Calculated properties

With r2SCAN, we obtain for Al as a dilute alloying solute in TiV₃N₄ (Pm3̄m, No. 221) (remark: it replaces V; with a chemical potential of -1.68 eV for the replaced atom) a heat of solution from its element of -1.85 eV.

Calculations on chromium(III) tetraphosphate (P2₁/c, No. 14) with HSE06 yield a calculated band gap of 4.7 eV.

Calculations on zirconium tritelluride (P2₁/m, No. 11) with HSE06, intrinsic part, bands filled at 300 K yield a spin Hall conductivity in HSE06 of 33 ħ/e S/cm and a spin Hall conductivity in HSE06 with the spin along its own flow of 102 ħ/e S/cm.

Calculations on conduction-band electrons in ordered InSe₀.₅S₀.₅ (P3m1, No. 156) with HSE06+SOC yield a Seebeck coefficient at 600 K (doping 1e+18 per cm³) of -398 μV/K, a Seebeck coefficient at 600 K (doping 1e+19 per cm³) of -214 μV/K and a Seebeck coefficient at 600 K (doping 1e+20 per cm³) of -120 μV/K.

Calculations on VH₄O₂ICl (Cm, No. 8) with r2SCAN (remark: not the ground state) yield a net moment of 0.3 μB/atom.

With r2SCAN, we obtain for CaIrSn₃ (I4mm, No. 107) a states at the Fermi level of 0.34 per eV per atom.

With r²SCAN+U, we obtain for NaV₂O₅ (Pmn2₁, No. 31) a field gradient Vzz (Na) of -0.67 ×10²¹ V/m², a field gradient's asymmetry (Na) of 0.58, a quadrupole coupling size (Na) of 1.69 MHz and a highest NQR line (Na) of 0.889 MHz.

Calculations on AuGa₄Se₇ (Pmn2₁, No. 31) with HSE06 yield a calculated band gap with spin-orbit coupling of 0.00 eV.